Simulation summary

Crystal  Space group  Theory  Result
Cd3HgTe4  P3m1  PET-OMAD-S+D3(BJ) (machine-learned potential)  cell volume V 528.9 Å³; number of formula units Z 2; volume per atom 33.06 Å³
MoTi2Al6  C222  PET-OMat-S (machine-learned potential)  cell volume V 293.7 Å³; number of formula units Z 2
NiCuAl2  P4/mmm  LDA  cell volume V 47.26 Å³; number of atoms in the cell 4
NaSr3BiO6  R-3c  r2SCAN  cell volume V (hexagonal axes) 1008 Å³; number of formula units Z 6; volume per atom 15.27 Å³